Computed values

r²SCAN+rVV10 predicts that triclinic TlH2TeBr8 (space group P-1) has a minimum H–Br interatomic distance of 1.49 Å, a minimum Te–Br interatomic distance of 2.71 Å and a minimum Tl–Br interatomic distance of 2.94 Å.
r²SCAN+rVV10 gives orthorhombic Rb2NiFeS4 (space group Fddd) an electron mass parallel to the a-axis of 1.5 mₑ, a conduction-band effective mass along b of 1.6 mₑ and an electron effective mass along c of 7.0 mₑ.
HSE06 hybrid DFT predicts that orthorhombic AlB3P2Sb2 (space group Cmm2) (pressurized to 6 GPa) (remark: doubtful) has a calculated E_g of 0.30 eV.
r2SCAN meta-GGA predicts that tetragonal Cd5OS4 (space group I-4m2) (300 K) has a median free path ℓ of the phonons that carry heat of 68 nm, a median heat-carrier speed of 1.8 km/s and a median relaxation time τ of the heat carriers of 35 ps.